Formula & Space group & Method & Result \\
\hline
Cu4Pt5W & P4/mmm & EAM (force field) & volume of the unit cell 135.6 Å³; number of atoms in the cell 10 \\
Rh3Nb2Mg & P4/mmm & PET-OMat-S (machine-learned potential) & unit cell volume (6 atoms) 94.94 Å³ \\
TiZrHfS6 & P3m1 & MACE-MPA-0 (machine-learned potential) & volume of the conventional unit cell 158.8 Å³; number of formula units Z 1 \\
Cu2InGaTe4 & I-4 & r2SCAN & unit cell volume 460.3 Å³; number of formula units Z 2 \\
WMoGe2Si2 & Amm2 & PET-MAD-S 1.6 (machine-learned potential) & unit-cell volume 169.7 Å³; number of formula units Z 2 \\
Zr3SiN & Cmcm & HSE06 & volume of the unit cell (Z = 4) 328.2 Å³ \\
MoGeSi & Fdd2 & r2SCAN & volume of the unit cell (24 atoms) 341.4 Å³ \\
PtCd15 & P-6m2 & optPBE-vdW & cell volume (Z = 1) 350.5 Å³ \\
Hf6Si2P & P-62m & r2SCAN & unit cell volume 166.0 Å³; number of atoms in the cell 9; volume per atom 18.44 Å³ \\
LiKI2 & I-42d & r2SCAN+rVV10 & conventional cell volume 587.2 Å³; number of formula units Z 4; volume per atom 36.70 Å³ \\
Ba3CaPt & Pm-3m & r2SCAN & cell volume 248.2 Å³; number of formula units Z 1 \\
Co2Ni4K3Te6 & Immm & r2SCAN & unit cell volume (30 atoms) 728.7 Å³ \\
Cd7Mg16Sb2Te23 & P1 & HSEsol & unit-cell volume 1600 Å³; number of atoms in the cell 48; volume per atom 33.34 Å³ \\
GaBNP & Pmc21 & MACE-MPA-0 (machine-learned potential) & volume of the unit cell 96.46 Å³; number of formula units Z 2 \\
Re2U & P63/mmc & MACE-MPA-0 (machine-learned potential) & volume of the conventional unit cell (12 atoms) 217.6 Å³ \\
Ni4RhTa & F-43m & rev-vdW-DF2 & unit cell volume 288.9 Å³; number of atoms in the cell 24; volume per atom 12.04 Å³ \\
CrB-type NbB & Cmcm & r2SCAN+D3(BJ)-ATM & cell volume V 90.67 Å³; number of formula units Z 4 \\
WScP2 & P21/c & r2SCAN+rVV10 & volume of the unit cell 1334 Å³; number of formula units Z 20 \\
Hf2SiS6 & P-31m & r2SCAN+rVV10 & unit-cell volume (9 atoms) 192.7 Å³ \\
Au7Cu3Pd & P3m1 & r2SCAN & volume of the conventional unit cell 183.1 Å³; number of formula units Z 1 \\
NbZrBaSe5 & P1 & r2SCAN & volume of the unit cell 883.5 Å³; number of atoms in the cell 32 \\
rutile SnO2 & P42/mnm & SOGGA & volume of the unit cell 72.91 Å³; number of atoms in the cell 6; volume per atom 12.15 Å³ \\
AlAg2Pd2 & I4/mmm & r2SCAN & cell volume 155.1 Å³; number of atoms in the cell 10; volume per atom 15.51 Å³ \\
CuSn2 & Fm-3m & PBEsol & cell volume (Z = 4) 260.4 Å³; volume per atom 21.70 Å³ \\